Calculated properties

* RbNaSe in P63/mmc: r2SCAN+rVV10 total magnetic moment 0.00 μB/formula unit
* KHCO3 in P1: PBEsol total magnetic moment 0.00 μB/formula unit
* tetragonal Cr4SeTe3 in #99: vdW-DF-cx (remark: not the ground state) total magnetic moment 1.34 μB/formula unit
* cubic RhPdNiAl in #216: PBEsol (remark: other calculations of this phase find no net moment) total magnetic moment 0.78 μB/formula unit
* cubic HfZrFe4 in #216: PBE total magnetic moment 6.23 μB/formula unit
* hexagonal Ba2CaCl6 in #189: r2SCAN total magnetic moment 0.00 μB/formula unit
* cubic ZrNi4In in #216: r2SCAN (remark: the magnetic order is undecided) total magnetic moment 0.25 μB/formula unit
* cubic Ba2RuBiO6 in #225: PBEsol+SOC (remark: not the ground state) total magnetic moment 2.98 μB/formula unit
* DyOs4B4 in P42/n: PBE (remark: 4f moments left out) total magnetic moment 0.00 μB/formula unit
* Hg3ZnS4 in I-42m: r2SCAN+rVV10 total magnetic moment 0.00 μB/formula unit
* tetragonal BaOsN2 in #123: r2SCAN total magnetic moment 0.00 μB/formula unit
* rutile VO2 in #136: PBEsol total magnetic moment 0.99 μB/formula unit
* trigonal MnCd2Zn5O8 in #156: PBEsol (remark: another spin order may be lower) total magnetic moment 4.85 μB/formula unit
* orthorhombic LaMg2Ni in #63: r2SCAN total magnetic moment 0.00 μB/formula unit
* Li7Sn2 in Cmmm: r2SCAN total magnetic moment 0.00 μB/formula unit
* orthorhombic FePtPd6Ni8 in #65: SOGGA (remark: another spin order may be lower) total magnetic moment 11.02 μB/formula unit
* monoclinic LiY2RuO6 in #14: HSE06 (remark: another spin order may be lower) total magnetic moment 3.0 μB/formula unit
* tetragonal NiGa2Se4 in #121: LDA total magnetic moment 0.00 μB/formula unit
* CuMnSe2 in R-3m: PBEsol (remark: another spin order may be lower) total magnetic moment 4.01 μB/formula unit
* orthorhombic Pb2ZnSeF4 in #44: r2SCAN total magnetic moment 0.00 μB/formula unit
* triclinic MgAl2Ti3O10 in #2: r2SCAN total magnetic moment 0.00 μB/formula unit
* monoclinic SmAgUO5 in #9: r2SCAN (remark: 4f moments left out) total magnetic moment 0.00 μB/formula unit
* L12 FeNi3 in Pm-3m: PBEsol total magnetic moment 4.69 μB/formula unit
* tetragonal RbInSi2S6 in #140: r2SCAN total magnetic moment 0.00 μB/formula unit